[PET-OMAD-S (machine-learned potential)] Hf4GeC3 (Pm-3m): unit-cell volume = 112.8 Å³, number of atoms in the cell = 8, volume per atom = 14.10 Å³
[DFT-PBEsol] TiMn2Sb (titanium manganese antimonide) (Fm-3m): cell volume V = 215.5 Å³, number of atoms in the cell = 16, volume per atom = 13.47 Å³
[DFT-r2SCAN] inverse perovskite LiBaF3: volume of the unit cell = 63.10 Å³, number of formula units Z = 1
[SevenNet-l3i5 (machine-learned potential)] TaNbO5 (tantalum niobium oxide) (Pmn21): conventional cell volume (Z = 2) = 201.7 Å³, volume per atom = 14.41 Å³
[r²SCAN+rVV10] PdPtSn2Se2 (palladium platinum tin selenide) (P21): unit cell volume (12 atoms) = 249.5 Å³
[DFT-PBEsol] Pb2SnZnSe4 (P4/mmm): volume of the unit cell = 206.6 Å³, number of atoms in the cell = 8
[DFT-PBEsol] VWGe2Si2 (C2/m): unit cell volume = 164.8 Å³, number of atoms in the cell = 12
[HSEsol] cubic KSnCl3: volume of the conventional unit cell = 165.7 Å³, number of formula units Z = 1
[SOGGA] Cs2CeI6 (P-3m1): cell volume V (Z = 1) = 393.5 Å³
[r²SCAN+D3(BJ)-ATM] Ta-W-Mo compound TaWMo2 (Cmmm): unit-cell volume = 128.9 Å³, number of atoms in the cell = 8
[DFT-r2SCAN] Au-In-Ga compound Au4In2Ga (Cmcm): cell volume (Z = 4) = 621.6 Å³
[DFT-r2SCAN] Co-Pt-Ni compound CoPt3Ni3 (Imm2): cell volume (14 atoms) = 180.1 Å³
[rVV10] Ag2WSe4 (silver tungsten selenide) (I-42m): volume of the unit cell = 383.7 Å³, number of atoms in the cell = 14, volume per atom = 27.41 Å³
[DFT-r2SCAN] HfTaTc2 (Fm-3m): unit cell volume = 263.7 Å³, number of atoms in the cell = 16
[r²SCAN+rVV10] Nb3AsI6 (P-6): volume of the unit cell (10 atoms) = 343.2 Å³
[HSEsol] Mg7Cd8Zn16SnTe32 (P1): unit cell volume = 1979 Å³, number of formula units Z = 1
[DFT-r2SCAN] KCd4P3 (R-3m): unit cell volume (hexagonal axes) = 588.8 Å³, number of atoms in the cell = 24, volume per atom = 24.53 Å³
[DFT-PBEsol] MgPd5Al2 (I4/mmm): cell volume V = 232.0 Å³, number of formula units Z = 2
[DFT-PBEsol] Sc-Co-Pd-In compound ScCoPdIn (F-43m): conventional cell volume = 253.5 Å³, number of formula units Z = 4, volume per atom = 15.84 Å³
[DFT-r2SCAN] CoGe (cobalt germanide) (P63/mmc): cell volume = 53.44 Å³, number of formula units Z = 2
[DFT-r2SCAN] Nb-Al-Sn compound Nb2AlSn3 (Fdd2): unit cell volume (48 atoms) = 1054 Å³, volume per atom = 21.96 Å³
[optB86b-vdW] CdZn3Se2Te2 (P3m1): cell volume V = 218.7 Å³, number of formula units Z = 1
[SevenNet-l3i5 (machine-learned potential)] HfNbCSi (R3m): volume of the unit cell (hexagonal axes) = 178.5 Å³, number of atoms in the cell = 12, volume per atom = 14.87 Å³
[DFT-r2SCAN] Cd3ZnGe4O12 (R3): cell volume V (hexagonal axes) = 658.2 Å³, number of formula units Z = 3